Compound; Symmetry; Method; Computed minimum direct band gap [eV]; Computed fundamental gap including spin–orbit effects [eV]; Computed SOC-corrected minimum direct gap [eV]
K5ThF9; No. 36; HSE06; 8.22; 8.19; 8.20